Simulation summary

Q: What does r2SCAN give for NiPt6Al [Fmmm, #69]?
A: The E_above_hull is 75 meV atom⁻¹, the cohesive energy E_c is 5.63 eV per atom, the N(E_F) is 0.79 per eV per atom, the band-structure Sommerfeld coefficient γ_band is 14.96 mJ/(mol K²), the mass density is 17.89 g/cm³ and the formation energy with SOC is -0.326 eV per atom.

Task: estimate the r2SCAN result for ordered ZrSiSe0.5S0.5 [P4mm, #99].
Answer: E_above_hull 10 meV atom⁻¹, cohesive energy E_c 5.64 eV per atom, N(E_F) 0.10 per eV per atom, band-structure Sommerfeld coefficient γ_band 0.69 mJ/(mol K²) and mass density 5.40 g/cm³

Task: estimate the r2SCAN result for Ga5Ge [Cmmm, #65].
Answer: E_above_hull 202 meV atom⁻¹, cohesive energy E_c 2.81 eV per atom, N(E_F) 0.36 per eV per atom, band-structure Sommerfeld coefficient γ_band 5.04 mJ/(mol K²) and mass density 6.44 g/cm³

Q: What does r²SCAN+U give for AlCrTiO6 [P42nm, #102]?
A: The E_above_hull is 99 meV atom⁻¹, the N(E_F) is 0.05 per eV per atom, the band-structure Sommerfeld coefficient γ_band is 0.99 mJ/(mol K²) and the mass density is 4.31 g/cm³.

Q: What does r2SCAN give for TiV3Fe4 [P4/mmm]?
A: The E_above_hull is 43 meV atom⁻¹, the cohesive energy E_c is 4.77 eV per atom, the N(E_F) is 0.73 per eV per atom, the band-structure Sommerfeld coefficient γ_band is 13.84 mJ/(mol K²) and the mass density is 6.82 g/cm³.

Task: estimate the r2SCAN result for CeAuGeH [P4/nmm, #129].
Answer: E_above_hull 8 meV atom⁻¹, cohesive energy E_c 4.08 eV per atom, N(E_F) 0.61 per eV per atom, band-structure Sommerfeld coefficient γ_band 5.72 mJ/(mol K²), mass density 9.92 g/cm³ and formation energy with SOC -0.685 eV per atom

Q: What does r2SCAN give for ZrRhPt [P63/mmc, #194]?
A: The E_above_hull is 54 meV atom⁻¹, the cohesive energy E_c is 6.56 eV per atom, the N(E_F) is 0.56 per eV per atom, the band-structure Sommerfeld coefficient γ_band is 3.96 mJ/(mol K²), the mass density is 13.04 g/cm³ and the formation energy with SOC is -0.940 eV per atom.

Task: estimate the r2SCAN result for Ti2GeN [P63/mmc, #194].
Answer: E_above_hull 24 meV atom⁻¹, cohesive energy E_c 5.81 eV per atom, N(E_F) 0.50 per eV per atom, band-structure Sommerfeld coefficient γ_band 4.68 mJ/(mol K²) and mass density 5.94 g/cm³

Q: What does r²SCAN+rVV10 give for Ba2ZnSb [Amm2, #38]?
A: The E_above_hull is 135 meV atom⁻¹, the cohesive energy E_c is 3.02 eV per atom, the N(E_F) is 0.46 per eV per atom, the band-structure Sommerfeld coefficient γ_band is 4.32 mJ/(mol K²), the mass density is 5.20 g/cm³ and the formation energy with SOC is -0.789 eV per atom.

Task: estimate the r2SCAN result for La12Ni6Al [Im-3].
Answer: E_above_hull 5 meV atom⁻¹, cohesive energy E_c 4.39 eV per atom, N(E_F) 0.95 per eV per atom, band-structure Sommerfeld coefficient γ_band 42.4 mJ/(mol K²) and mass density 6.44 g/cm³

Q: What does r2SCAN give for YCu8Zn3 [P3m1, #156]?
A: The E_above_hull is 99 meV atom⁻¹, the cohesive energy E_c is 3.38 eV per atom, the N(E_F) is 0.40 per eV per atom, the band-structure Sommerfeld coefficient γ_band is 11.4 mJ/(mol K²) and the mass density is 8.01 g/cm³.

Q: What does r2SCAN give for PtAl3 [Cmcm, #63]?
A: The E_above_hull is 57 meV atom⁻¹, the cohesive energy E_c is 4.79 eV per atom, the N(E_F) is 0.27 per eV per atom, the band-structure Sommerfeld coefficient γ_band is 2.52 mJ/(mol K²), the mass density is 7.03 g/cm³ and the formation energy with SOC is -0.672 eV per atom.

Task: estimate the r2SCAN result for Ba8IrPt2 [C2/m, #12].
Answer: E_above_hull 54 meV atom⁻¹, cohesive energy E_c 3.60 eV per atom, N(E_F) 0.66 per eV per atom, band-structure Sommerfeld coefficient γ_band 17.1 mJ/(mol K²), mass density 5.39 g/cm³ and formation energy with SOC -0.398 eV per atom

Task: estimate the r2SCAN result for Au2ZnGa2 [P-3m1].
Answer: E_above_hull 61 meV atom⁻¹, cohesive energy E_c 2.97 eV per atom, N(E_F) 0.24 per eV per atom, band-structure Sommerfeld coefficient γ_band 2.85 mJ/(mol K²), mass density 11.15 g/cm³ and formation energy with SOC -0.184 eV per atom

Task: estimate the r2SCAN result for Mg17IrZn11 [Cm, #8].
Answer: E_above_hull 33 meV atom⁻¹, cohesive energy E_c 1.93 eV per atom, N(E_F) 0.28 per eV per atom, band-structure Sommerfeld coefficient γ_band 19.1 mJ/(mol K²), mass density 4.23 g/cm³ and formation energy with SOC -0.117 eV per atom

Q: What does r2SCAN give for MnAgAuGa [P-4m2, #115]?
A: The E_above_hull is 81 meV atom⁻¹, the cohesive energy E_c is 3.22 eV per atom, the N(E_F) is 0.25 per eV per atom, the band-structure Sommerfeld coefficient γ_band is 2.32 mJ/(mol K²), the mass density is 10.91 g/cm³ and the formation energy with SOC is -0.144 eV per atom.

Task: estimate the r2SCAN result for MgRu6Ga5 [Immm, #71].
Answer: E_above_hull 25 meV atom⁻¹, cohesive energy E_c 4.75 eV per atom, N(E_F) 0.79 per eV per atom, band-structure Sommerfeld coefficient γ_band 22.2 mJ/(mol K²) and mass density 9.86 g/cm³

Q: What does r²SCAN+rVV10 give for CoHfTe2 [Cmce]?
A: The E_above_hull is 146 meV atom⁻¹, the cohesive energy E_c is 4.76 eV per atom, the N(E_F) is 0.22 per eV per atom, the band-structure Sommerfeld coefficient γ_band is 2.08 mJ/(mol K²), the mass density is 8.50 g/cm³ and the formation energy with SOC is -0.585 eV per atom.

Task: estimate the r²SCAN+rVV10 result for Y6SnSe4 [Cmcm].
Answer: E_above_hull 8 meV atom⁻¹, cohesive energy E_c 5.36 eV per atom, N(E_F) 0.58 per eV per atom, band-structure Sommerfeld coefficient γ_band 15.0 mJ/(mol K²), mass density 5.75 g/cm³ and formation energy with SOC -1.693 eV per atom

Q: What does r²SCAN+U+rVV10 give for KHgFe2I8 [P-1, #2]?
A: The E_above_hull is 103 meV atom⁻¹, the N(E_F) is 0.34 per eV per atom, the band-structure Sommerfeld coefficient γ_band is 9.7 mJ/(mol K²), the mass density is 4.87 g/cm³ and the formation energy with SOC is -0.473 eV per atom.

Task: estimate the r2SCAN result for ScPd6Zn [P4/mmm, #123].
Answer: E_above_hull 26 meV atom⁻¹, cohesive energy E_c 4.36 eV per atom, N(E_F) 0.77 per eV per atom, band-structure Sommerfeld coefficient γ_band 14.48 mJ/(mol K²) and mass density 10.27 g/cm³

Task: estimate the r2SCAN result for Y3Pd2In4 [P-6, #174].
Answer: E_above_hull 0.0 meV atom⁻¹, cohesive energy E_c 4.17 eV per atom, N(E_F) 0.37 per eV per atom, band-structure Sommerfeld coefficient γ_band 7.83 mJ/(mol K²) and mass density 7.58 g/cm³

Q: What does r2SCAN give for HfZrAu [P4/mmm, #123]?
A: The E_above_hull is 5 meV atom⁻¹, the cohesive energy E_c is 5.62 eV per atom, the N(E_F) is 0.37 per eV per atom, the band-structure Sommerfeld coefficient γ_band is 2.64 mJ/(mol K²), the mass density is 12.47 g/cm³ and the formation energy with SOC is -0.476 eV per atom.

Task: estimate the r2SCAN result for EuPdPb2 [Cmcm, #63].
Answer: E_above_hull 0.0 meV atom⁻¹, cohesive energy E_c 3.58 eV per atom, N(E_F) 0.45 per eV per atom, band-structure Sommerfeld coefficient γ_band 4.28 mJ/(mol K²), mass density 10.76 g/cm³ and formation energy with SOC -0.603 eV per atom

Task: estimate the r2SCAN result for Mg14ZnBi [P-6m2].
Answer: E_above_hull 56 meV atom⁻¹, cohesive energy E_c 1.74 eV per atom, N(E_F) 0.36 per eV per atom, band-structure Sommerfeld coefficient γ_band 13.6 mJ/(mol K²), mass density 2.86 g/cm³ and formation energy with SOC -0.004 eV per atom

Q: What does r2SCAN give for Sc5NiRu4 [P4/mmm, #123]?
A: The E_above_hull is 7 meV atom⁻¹, the cohesive energy E_c is 5.57 eV per atom, the N(E_F) is 0.51 per eV per atom, the band-structure Sommerfeld coefficient γ_band is 11.9 mJ/(mol K²) and the mass density is 7.08 g/cm³.

Q: What does r2SCAN give for MgCuAu2 [P4/mmm, #123]?
A: The E_above_hull is 25 meV atom⁻¹, the cohesive energy E_c is 3.45 eV per atom, the N(E_F) is 0.26 per eV per atom, the band-structure Sommerfeld coefficient γ_band is 2.44 mJ/(mol K²), the mass density is 12.59 g/cm³ and the formation energy with SOC is -0.341 eV per atom.

Q: What does r2SCAN give for Zr4IrAu [F-43m]?
A: The E_above_hull is 31 meV atom⁻¹, the cohesive energy E_c is 6.13 eV per atom, the N(E_F) is 0.76 per eV per atom, the band-structure Sommerfeld coefficient γ_band is 10.74 mJ/(mol K²), the mass density is 9.97 g/cm³ and the formation energy with SOC is -0.596 eV per atom.

Task: estimate the r2SCAN result for MgFe6Al6 [Immm, #71].
Answer: E_above_hull 15 meV atom⁻¹, cohesive energy E_c 4.15 eV per atom, N(E_F) 0.31 per eV per atom, band-structure Sommerfeld coefficient γ_band 9.6 mJ/(mol K²) and mass density 4.82 g/cm³

Q: What does r2SCAN give for ZrPt2Cu2 [C2/m, #12]?
A: The E_above_hull is 102 meV atom⁻¹, the cohesive energy E_c is 5.58 eV per atom, the N(E_F) is 0.46 per eV per atom, the band-structure Sommerfeld coefficient γ_band is 5.40 mJ/(mol K²), the mass density is 13.5 g/cm³ and the formation energy with SOC is -0.600 eV per atom.

Q: What does r2SCAN give for Ca2HfNbN4 [P2/m]?
A: The E_above_hull is 14 meV atom⁻¹, the cohesive energy E_c is 6.11 eV per atom, the N(E_F) is 0.22 per eV per atom, the band-structure Sommerfeld coefficient γ_band is 4.16 mJ/(mol K²), the mass density is 6.77 g/cm³ and the formation energy with SOC is -1.591 eV per atom.

Task: estimate the r2SCAN result for LaAlSn2 [P4/mmm, #123].
Answer: E_above_hull 77 meV atom⁻¹, cohesive energy E_c 3.98 eV per atom, N(E_F) 0.43 per eV per atom, band-structure Sommerfeld coefficient γ_band 4.08 mJ/(mol K²), mass density 6.49 g/cm³ and formation energy with SOC -0.470 eV per atom